r2SCAN run on monoclinic Ti6O11(OH)2 (#12), temp. 300 K finished: phonon frequency at which cumulative κ_lat reaches 50% of the total = 69 cm⁻¹, phonon frequency at which cumulative κ_lat reaches 90% of the total = 257 cm⁻¹